Calculations on tetragonal BaCa₂Pt₂ (space group I4/mmm) with r²SCAN yield a volume-normalized absorption cross section of a small nanosphere in water (400–700 nm) of 21 μm²/μm³ and a volume-normalized absorption cross section of a small nanosphere in water (700–1350 nm) of 8.8 μm²/μm³.

With r²SCAN, we obtain for Cr3Ni5 (space group Cmmm) a volume-normalized absorption cross section of a small nanosphere in water (400–700 nm) of 9.5 μm²/μm³ and a volume-normalized absorption cross section of a small nanosphere in water (700–1350 nm) of 4.5 μm²/μm³.

With r²SCAN, we obtain for orthorhombic La₄Co₂Cu (space group Cmcm) a volume-normalized absorption cross section of a small nanosphere in water (400–700 nm) of 16 μm²/μm³ and a volume-normalized absorption cross section of a small nanosphere in water (700–1350 nm) of 4.2 μm²/μm³.

With r²SCAN, we obtain for FeRhPtCu (space group F-43m) a volume-normalized absorption cross section of a small nanosphere in water (400–700 nm) of 11 μm²/μm³ and a volume-normalized absorption cross section of a small nanosphere in water (700–1350 nm) of 3.3 μm²/μm³.